Simulation summary

Calculations on Cu2TeCl6 [R-3] with PET-MAD-S 1.6+D3(BJ) (machine-learned potential) yield a lowest Γ-point phonon frequency excluding acoustic modes (imaginary reported as negative) of 53.73 cm-1.
Calculations on NaCrV2O7 [C2] with r2SCAN+U yield an energy separation to the next valence band of the same spin of 0.11 eV.
Calculations on Pb2HfO4 [I4/mmm] (at 15 GPa) with HSE06 yield a calculated E_gap of 2.66 eV.
Calculations on ordered SiTe0.5S1.5 [Cm] with r2SCAN+D4 yield a mean atomic volume of 28.1 Å³ per atom.